Calculated properties

We ran G0W0 from r²SCAN on YSc3O6 (P21/m, no. 11) and found that its quasi-particle gap from single-shot GW is 4.90 eV.
When SrCa3Mg4Si8O24 (P2) is calculated with G0W0 from r²SCAN, the quasi-particle gap from single-shot GW is 8.47 eV.
We ran G0W0 from r²SCAN on tetragonal barium cyanamide and found that its quasi-particle gap from single-shot GW is 4.68 eV.
When SbO(PO4) (C2/c) is calculated with G0W0 from r²SCAN, the quasi-particle gap from single-shot GW is 6.09 eV.